LaRhIrSnP (space group P4/nmm) / r²SCAN / field gradient Vzz (Sn) -12.7 ×10²¹ V/m² / field gradient's asymmetry (Sn) 0.00 / field gradient Vzz (P) -3.52 ×10²¹ V/m² / field gradient's asymmetry (P) 0.00